formula; space group; functional; result
ordered ZnS0.4Se0.2Te0.4; F222; Stillinger-Weber (force field); unit cell volume (40 atoms) 959.8 Å³
Li2Cu3 intermetallic; P-1; r²SCAN+rVV10; cell volume V (10 atoms) 130.1 Å³
Be2PH; P21/c; r²SCAN+rVV10; unit-cell volume (16 atoms) 168.3 Å³
scandium aluminate perovskite; Pnma; r²SCAN+D3(BJ); unit-cell volume (Z = 4) 183.8 Å³
Ba(C2H2O4)(C2O4)·2H2O; C2/c; r²SCAN+rVV10; conventional cell volume (84 atoms) 837.5 Å³
ordered RbIBr0.5Cl1.5; R3m; GGA-PBEsol; "unit cell volume (hexagonal axes) 805.9 Å³; number of atoms in the cell 24; volume per atom 33.58 Å³"
indium aluminum nitride (InAlN2); Pmc21; LAK; "unit cell volume 104.5 Å³; number of formula units Z 2; volume per atom 13.06 Å³"
C15 TmPt2; -; BLYP; "cell volume V 469.2 Å³; number of atoms in the cell 24; volume per atom 19.55 Å³"
zinc platinum oxide (ZnPtO2); R-3m; r²SCAN; "cell volume V (hexagonal axes) 136.1 Å³; number of formula units Z 3"
ordered Mg0.6Zn0.4O; I4/mmm; r²SCAN; "conventional cell volume (20 atoms) 189.6 Å³; volume per atom 9.480 Å³"
silicon phosphide (SiP); I4mm; r²SCAN+rVV10; "volume of the conventional unit cell 63.55 Å³; number of formula units Z 2; volume per atom 15.89 Å³"
MoSSe; P-3m1; r²SCAN+D3(BJ); "volume of the conventional unit cell 229.5 Å³; number of atoms in the cell 12"
strontium silver sulfide (SrAg2S2); I4/mmm; HSE; volume of the unit cell (10 atoms) 215.2 Å³
Ni2SnIn; P4/mmm; SevenNet-l3i5 (machine-learned potential); "cell volume 63.73 Å³; number of formula units Z 1"
TaNbAsP; Imm2; MACE-MPA-0 (machine-learned potential); "unit cell volume 132.2 Å³; number of atoms in the cell 8"
ordered Zr0.5Ti0.5S1.5Se0.5; Cm; r²SCAN+D3(BJ); "unit cell volume (24 atoms) 519.9 Å³; volume per atom 21.66 Å³"
Co2Ni7 intermetallic; P-31m; r²SCAN; "unit cell volume 94.92 Å³; number of atoms in the cell 9; volume per atom 10.55 Å³"
stannite CuZn2GaSe4; -; HSE; "unit cell volume 362.7 Å³; number of atoms in the cell 16"
In6P2As3Sb; P3m1; PET-OMat-S (machine-learned potential); volume of the conventional unit cell (Z = 1) 285.6 Å³
TiVAl intermetallic; C2/m; r²SCAN; "conventional cell volume (12 atoms) 188.3 Å³; volume per atom 15.69 Å³"
SnSeTe; Pnma; PET-MAD-S 1.6 (machine-learned potential); "cell volume V 414.9 Å³; number of formula units Z 4"
Pd5AuBi intermetallic; P4/mmm; WC; cell volume (7 atoms) 122.5 Å³
NbWAl6 intermetallic; P4/mmm; r²SCAN; "unit cell volume (8 atoms) 122.5 Å³; volume per atom 15.31 Å³"
barium molybdenum oxide (Ba4Mo3O10); I4/mmm; r²SCAN+U; "volume of the unit cell (Z = 2) 496.7 Å³; volume per atom 14.61 Å³"